Formula, Space group, Functional, Minimum optical phonon frequency ω_min at the Γ point (imaginary modes negative) [cm⁻¹]
CaZnSe₂, R-3m, hybrid DFT (HSE06), 64.21